r²SCAN gives Cd3MnSe4 (R3m) (remark: not the ground state; without LO-TO splitting) an ω_max(Γ) of 226 cm^-1.

r²SCAN predicts that Gd2Zn(SO4)2(TeO3)2 (P-1) (at 300 K) has a constant-volume volumetric heat capacity ρc_v of 2.13 MJ/(m³ K).

r²SCAN predicts that Co2In2Si3 (P-3m1) has a calculated density of 6.33 g/cm3, an energy of cohesion of 4.30 eV atom⁻¹ and a D(EF) of 0.32 per eV per atom.

r2SCAN+rVV10 predicts that Cs2PdI2Br4 (I4/mmm) has a rate of change of the band gap with pressure of -175 meV/GPa, a calculated V(dE_g/dV) of 3.24 eV, a calculated aV (lowest direct gap) of 2.26 eV and an incompressibility K of 18.5 GPa.

r²SCAN predicts that SrZnGa2Sn (Imm2) has a bare conduction-electron plasma energy Ep of 4.07 eV, a minimum Drude plasma frequency over polarization directions of 2.40 eV, a lowest bulk plasmon energy of 12.65 eV, a plasmonic quality factor −ε1/ε2 at 633 nm of 0.00, a solar absorptance of an opaque sample of 37 % and a visible light transmittance of a 10 nm film of 19 %.

r2SCAN+D4 predicts that TiGeTe4 (P2/m) has an energy per unit area required to peel a layer from the bulk of 16.9 meV/Å².

r2SCAN shifted to the HSE06 gap predicts that Fr2AgCuF6 (I4/mmm) has an ordinary refractive index at 589 nm of 2.76 and a refractive index for 589 nm light polarised parallel to the c-axis of 5.48.

r²SCAN predicts that Cs2CaTa2O7 (I4/mmm) has a ΔE_hull of 28 meV atom⁻¹, an energy of cohesion of 6.19 eV atom⁻¹, a calculated density of 6.73 g/cm3 and a DFT+SOC formation energy of -2.919 eV atom⁻¹.

HSE predicts that ScAgHfS4 (Imma) has a calculated lowest direct band-gap energy E_dir of 1.581 eV.

GGA-PBEsol gives a neutral iridium-on-scandium antisite defect (14-fold site) in Sc3Ir2Cu (P4/mmm) (24-atom cell) a DOS near EF (about ±0.4 eV) of 0.483 states/eV per atom.

HSE gives the (01-15) surface plane of BaNi3V2O8(OH)2 (R-3m) (half a layer of Ni termination above 2 O and O, from the bulk band edges) a surface electron affinity of 2.76 eV.

r2SCAN+rVV10 gives MgZrBi2 (P4/mmm) (remark: metallic, and in good metals electrons carry most of the heat) a K/μ of 2.33, a longitudinal speed of sound of 3.49 km/s, a S-wave velocity VS of 1.82 km/s, a mean sound velocity vm of 2.04 km/s, a characteristic Debye temperature Θ of 208 K and a minimum lattice thermal conductivity of 0.47 W m-1 K-1.

HSE06+D3(BJ) gives NbMoSe4 (Amm2) (remark: doubtful: it includes the strain energy of another functional's geometry) a ΔE relative to the Pmmn configuration of 3.029 meV atom⁻¹.

r²SCAN gives CaPd4Ag (F-43m) a Pd–Pd nearest-neighbor distance of 2.65 Å, a dNN(Ca–Pd) of 3.11 Å and a dNN(Pd–Ag) of 3.11 Å.

r²SCAN gives the (101) surface plane of YCu2Ge2 (I4/mmm) (half a layer of Y termination above Cu) a direction-averaged surface stress (tensile positive) of 0.7 N/m.

r2SCAN+rVV10 gives C7H9NO (Pc) a ΔE_hull of 125 meV atom⁻¹, an energy of cohesion of 4.80 eV atom⁻¹ and a calculated density of 1.35 g/cm3.

G0W0 from HSE06 gives LBO (LiB3O5) (Pna21) (on the r2SCAN structure) a calculated minimum direct band gap of 10.46 eV. In the lab, it shows a band gap of 7.75 eV (298 K, direct).

HISS predicts that Fe10CoNi (P-1) has a DOS near EF (about ±0.4 eV) of 0.282 states/eV per atom, a spin polarization near the Fermi level of -31.93 % and a highest spin moment of any atom of 3.115 μB.

HSE gives CaPtSi3 (I4mm) a DOS near EF (about ±0.2 eV) of 0.246 states/eV per atom.

r2SCAN+rVV10 gives ScMgBi2 (R3m) a dNN(Sc–Bi) of 2.99 Å and a dNN(Mg–Bi) of 3.04 Å.

r²SCAN predicts that Sm2Ta2O7Cl2 (C2/m) has a dNN(Ta–O) of 1.90 Å, a dNN(Sm–O) of 2.35 Å and a dNN(Sm–Cl) of 2.86 Å.

HSE gives a tin–sulfur defect pair (Sn(In)–S(P)) in InP a metastable (2+/+) thermodynamic transition level above the valence band edge of 1.12 eV, a metastable (2+/+) thermodynamic transition level below the conduction band edge of 0.23 eV, a metastable (+/0) thermodynamic transition level above the valence band edge of 1.09 eV and a metastable (+/0) thermodynamic transition level below the conduction band edge of 0.26 eV.

r²SCAN gives CuGaF6 (R-3) an EFG Vzz (Cu) of 0.05 ×10²¹ V/m², a copper electric field gradient (EFG) asymmetry parameter of 0.00, a magnitude of the Cu quadrupole coupling constant of 0.264 MHz, a highest nuclear quadrupole resonance frequency of copper of 0.132 MHz, an EFG Vzz (Ga) of -0.44 ×10²¹ V/m² and a gallium electric field gradient (EFG) asymmetry parameter of 0.00.

r2SCAN+rVV10 gives KTl3U2Te6 (C2/m) a b-axis hole effective mass of 0.90 m0, a hole effective mass at 3° from the c axis of 4.6 m0 and a hole effective mass at 3° from the normal to the bc plane of 37 m0.

isotropic Eliashberg theory in r2SCAN predicts that ScMoSi (Pnma) has a superconducting transition temperature from isotropic Eliashberg theory of 0.0 K.

r2SCAN+U gives Ba2Ni3F10 (C2/m) a b-axis hole effective mass of 2.4 m0.

r²SCAN predicts that Ta4Mo (I4/mmm) has a bare plasma frequency ωpl of 7.52 eV, a Fermi velocity vF (rms) of 5.93 ×10⁵ m/s, a ρ0λ product of 5.55 ×10⁻¹⁶ Ω m², an ωp,min of 6.51 eV, a highest plasma frequency ωp in any direction of 7.98 eV and a resistivity scaling figure of merit ρλ for the best axis of 4.90 ×10⁻¹⁶ Ω m².

HSE predicts that Rb5Pu2F12 (C2/m) has a calculated electronic band gap of 0.27 eV.

r²SCAN predicts that anhydrite (CaSO4) (+1.6% uniaxial strain along [100]) has a longest S bond length in the first coordination shell of 1.481 Å and a ⟨ε⊥⟩ of -0.202 %.

r2SCAN+U predicts that Ca2MgFe(CO3)4 (P-1) has a per-atom electron population of the occupied Fe(3d) states of 6.2, an occupied Fe 3d band center relative to the valence band maximum of -3.22 eV, a per-atom electron population of the occupied C(2p) states of 1.4, an occupied C 2p band center relative to the valence band maximum of -7.66 eV, a per-atom electron population of the occupied O(2p) states of 4.9 and an occupied O 2p band center relative to the valence band maximum of -4.81 eV.

r²SCAN predicts that BaRhGa (P213) has a DOS(EF) of 0.58 per eV per atom.

r²SCAN gives Ag2ZnAl (Pmm2) an elastic stiffness C44 of 63.0 GPa, an elastic stiffness C55 of 44.5 GPa and an elastic stiffness C66 of 44.6 GPa.